Calculated properties

crystal & symmetry & system & theory & binding energy of an extra beryllium atom to the host lattice [eV] & relaxation volume Ω_rel of an interstitial beryllium atom [Å³] & change in total cell magnetisation on addition of one beryllium atom [μ_B] \\
\hline
cubic Al2Co & No. 227 & Be_i defect & r2SCAN & -0.98 & 15.0 & 0.00 \\